- Ti₄Sb (Imma, No. 74): DFT (r2SCAN) states at the Fermi level per eV per atom of its element (Ti 3d) 0.87, states at the Fermi level per eV per atom of its element (Sb 5s) 0.005, states at the Fermi level per eV per atom of its element (Sb 5p) 0.074
- InSc₄SiN₂ (P-6m2, No. 187): DFT (r2SCAN) states at the Fermi level per eV per atom of its element (Sc 3d) 0.66, states at the Fermi level per eV per atom of its element (In 5s) 0.043, states at the Fermi level per eV per atom of its element (In 5p) 0.27, states at the Fermi level per eV per atom of its element (Si 3p) 0.18, states at the Fermi level per eV per atom of its element (N 2p) 0.021
- RuNi₃Ca₂P₄ (P-4m2, No. 115): DFT (r2SCAN) states at the Fermi level per eV per atom of its element (Ca 3d) 0.33, states at the Fermi level per eV per atom of its element (Ni 3d) 0.59, states at the Fermi level per eV per atom of its element (Ru 4d) 1.22, states at the Fermi level per eV per atom of its element (P 3p) 0.38
- Mn2Bi3 (R-3c): DFT (r2SCAN) states at the Fermi level per eV per atom of its element (Mn 3d) 0.40, states at the Fermi level per eV per atom of its element (Bi 6s) 0.019, states at the Fermi level per eV per atom of its element (Bi 6p) 0.54
- Al₉Ni₃Ba₂ (C2/c, No. 15): DFT (r2SCAN) states at the Fermi level per eV per atom of its element (Ba 5d) 0.46, states at the Fermi level per eV per atom of its element (Ni 3d) 0.20, states at the Fermi level per eV per atom of its element (Al 3p) 0.18
- Rh₉FeSc₂ (P4/mmm, No. 123): DFT (r2SCAN) states at the Fermi level per eV per atom of its element (Sc 3d) 0.34, states at the Fermi level per eV per atom of its element (Fe 3d) 0.69, states at the Fermi level per eV per atom of its element (Rh 4d) 0.80
- Bi₅Y₆Sb (C2/m, No. 12): r2SCAN+rVV10 states at the Fermi level per eV per atom of its element (Y 4d) 0.15, states at the Fermi level per eV per atom of its element (Bi 6s) 0.00, states at the Fermi level per eV per atom of its element (Bi 6p) 0.086, states at the Fermi level per eV per atom of its element (Sb 5s) 0.00, states at the Fermi level per eV per atom of its element (Sb 5p) 0.072
- Ni₁₇Pu₂ (P6₃/mmc, No. 194): DFT (r2SCAN) states at the Fermi level per eV per atom of its element (Pu 6d) 0.27, states at the Fermi level per eV per atom of its element (Pu 5f) 2.57, states at the Fermi level per eV per atom of its element (Ni 3d) 1.08